Calculated properties

Crystal	Space group	System	Functional	Result
Ba1 Ga2 S2 Se2	Cccm, No. 66	at T = 300 K	r2SCAN+rVV10	median phonon group velocity (heat-carrying modes, minimum-κ direction) 1.4 km s⁻¹; median relaxation time of heat-carrying phonons along the lowest-κ direction 23 ps
S3 Sr2 Zn1	Pnma, No. 62	at T = 300 K	r²SCAN	median phonon group velocity (heat-carrying modes, minimum-κ direction) 2.0 km s⁻¹; median relaxation time of heat-carrying phonons along the lowest-κ direction 10 ps
Bi1 Si1 Te3	P-31m, No. 162	at T = 600 K	r2SCAN+rVV10	median phonon group velocity (heat-carrying modes, minimum-κ direction) 0.87 km s⁻¹; median relaxation time of heat-carrying phonons along the lowest-κ direction 28 ps
Hf1 La2 O5	Pnma, No. 62	at T = 600 K	r²SCAN	median v_g of heat-carrying phonons along the κ_max direction 2.2 km s⁻¹; median lifetime of the phonons responsible for heat conduction along the easiest heat-flow direction 6.2 ps
Al1 Bi1 S5 Sr2	Cmc21, No. 36	at T = 300 K	r²SCAN	median v_g of heat-carrying phonons along the κ_max direction 1.5 km s⁻¹; median lifetime of the phonons responsible for heat conduction along the easiest heat-flow direction 5.1 ps
Cr1 S6 Y3	Pnnm, No. 58	at T = 600 K	r²SCAN	median phonon group velocity (heat-carrying modes, minimum-κ direction) 2.1 km s⁻¹; median relaxation time of heat-carrying phonons along the lowest-κ direction 3.6 ps
Al5Sb3Te3	Pmm2	at 600 K	r2SCAN+rVV10	median v_g of heat-carrying phonons along the κ_max direction 1.5 km s⁻¹; median lifetime of the phonons responsible for heat conduction along the easiest heat-flow direction 12 ps
Al1 Bi1 Se1	P21/m, No. 11	at T = 300 K	r2SCAN+rVV10	median phonon group velocity (heat-carrying modes, minimum-κ direction) 0.67 km s⁻¹; median relaxation time of heat-carrying phonons along the lowest-κ direction 38 ps
As2 Te5	C2/m, No. 12	at T = 600 K	r2SCAN+rVV10	median v_g of heat-carrying phonons along the κ_max direction 1.4 km s⁻¹; median lifetime of the phonons responsible for heat conduction along the easiest heat-flow direction 2.8 ps
Ca2 Ga1 Mn1 S5	Cmc21, No. 36	at T = 300 K	r²SCAN	median v_g of heat-carrying phonons along the κ_max direction 1.9 km s⁻¹; median lifetime of the phonons responsible for heat conduction along the easiest heat-flow direction 3.8 ps